Simulation summary

formula; symmetry; method; remark; result
Dy1 P2 Ru2; #139; r2SCAN; -; frequency of the lowest Γ-point optical mode (negative values denote imaginary frequencies) 116.6 cm^-1
CrSi4P4; P1; r2SCAN; -; "second-order elastic constant C11 175 GPa; second-order elastic constant C12 52.9 GPa; second-order elastic constant C13 70.7 GPa; second-order elastic constant C22 216 GPa; second-order elastic constant C23 38.6 GPa; second-order elastic constant C33 188 GPa"
amorphous Al0.64Sr0.22Hf0.07Si0.07O1.46; -; r²SCAN+rVV10; a learned potential made the glass; "optical relative permittivity ε_opt 2.85; zero-frequency dielectric constant 9.98"
Al2 Ca6 O1; #12; r2SCAN; -; cell volume per atom 27 Å^3/atom